We ran PET-MAD, harmonic, on a structure that the potential relaxed and DFT didn't on Ti$_{4}$C (space group R$\bar{3}$m) and found that its ratio of the lowest phonon gap's upper edge to its lower (1 if there is no gap) by a learned potential is 1.14, its zero-point energy by a learned potential is 55.6 meV per atom and its vibrational entropy at 298 K by a learned potential is 112.5 J/(mol K).